Task: estimate the r2SCAN result for SbS (space group P63/mmc, hexagonal).
Answer: unit-cell volume (Z = 2) 90.34 Å³

Q: What does r2SCAN give for Au4Hg2Pb (space group R-3m, rhombohedral)?
A: The unit-cell volume (hexagonal axes) is 457.8 Å³, the number of formula units Z is 3 and the volume per atom is 21.80 Å³.

Q: What does HSE06 give for RbSn2B7N7(PF6)F4 (space group Pc, monoclinic)?
A: The unit-cell volume (Z = 2) is 997.4 Å³.

Task: estimate the HSE06 result for Heusler ScCo2Sn (remark: doubtful).
Answer: unit-cell volume 260.1 Å³ and number of formula units Z 4

Q: What does r²SCAN+U give for Ra2CaPuO6 (space group C2/m, monoclinic)?
A: The unit-cell volume (20 atoms) is 333.4 Å³.

Task: estimate the HSE06 result for K2FeSe2 (space group Ibam, orthorhombic).
Answer: unit-cell volume 588.6 Å³, number of atoms in the cell 20 and volume per atom 29.43 Å³

Task: estimate the r2SCAN result for Yb2Al3Si3 (space group Amm2, orthorhombic).
Answer: unit-cell volume (Z = 2) 300.2 Å³

Q: What does r²SCAN+rVV10 give for Pb2PtSn3O12 (space group P2/c)?
A: The unit-cell volume is 438.1 Å³ and the number of formula units Z is 2.

Q: What does MACE-MPA-0 (machine-learned potential) give for YCr2SiP (space group I4mm, tetragonal) (remark: not the ground state)?
A: The unit-cell volume is 155.4 Å³ and the number of formula units Z is 2.

Task: estimate the PBEsol result for CdInAsS (space group R3m, rhombohedral).
Answer: unit-cell volume (hexagonal axes, Z = 3) 318.2 Å³

Task: estimate the HSE03 result for Rh4NiRuAl6 (space group I4/mmm).
Answer: unit-cell volume 309.5 Å³, number of atoms in the cell 24 and volume per atom 12.89 Å³

Q: What does r²SCAN+U give for Mg7NiMo16O32 (space group Cmm2)?
A: The unit-cell volume is 1354 Å³, the number of atoms in the cell is 112 and the volume per atom is 12.09 Å³.

Task: estimate the PBEsol result for Au4PdIn (space group C2/m).
Answer: unit-cell volume 205.0 Å³ and number of atoms in the cell 12

Q: What does PBEsol give for CaRh2P2 (space group I4/mmm)?
A: The unit-cell volume is 153.0 Å³, the number of formula units Z is 2 and the volume per atom is 15.30 Å³.

Task: estimate the HSE06 result for Sn2OF2 (space group C2/m, monoclinic).
Answer: unit-cell volume 403.4 Å³ and number of formula units Z 4

Q: What does PBEsol give for LaInS2 (space group R-3m, rhombohedral)?
A: The unit-cell volume (hexagonal axes) is 331.5 Å³ and the number of atoms in the cell is 12.

Task: estimate the SCAN+rVV10 result for Li2InGaSe4 (space group I-4, tetragonal).
Answer: unit-cell volume 389.5 Å³ and number of atoms in the cell 16

Q: What does r2SCAN give for CaNi2Sb (space group R-3m, rhombohedral)?
A: The unit-cell volume (hexagonal axes) is 233.5 Å³, the number of atoms in the cell is 12 and the volume per atom is 19.46 Å³.

Task: estimate the PBE result for LaAgOS (lanthanum silver oxysulfide) (space group P3m1, trigonal).
Answer: unit-cell volume (4 atoms) 89.42 Å³ and volume per atom 22.36 Å³

Task: estimate the PBEsol result for In3PTe2 (space group I4/mmm).
Answer: unit-cell volume 312.6 Å³, number of atoms in the cell 12 and volume per atom 26.05 Å³

Q: What does r2SCAN give for Ba3GaPO7 (space group P63mc, hexagonal)?
A: The unit-cell volume is 430.8 Å³ and the number of formula units Z is 2.

Q: What does r2SCAN give for Mg2HgZnTe4 (space group Pmm2, orthorhombic)?
A: The unit-cell volume (8 atoms) is 262.6 Å³.

Q: What does PET-OMAD-S (machine-learned potential) give for Hf2ScN3 (space group Immm, orthorhombic)?
A: The unit-cell volume (12 atoms) is 135.0 Å³.

Task: estimate the PBEsol result for L12 PdCu3.
Answer: unit-cell volume (Z = 1) 48.78 Å³ and volume per atom 12.19 Å³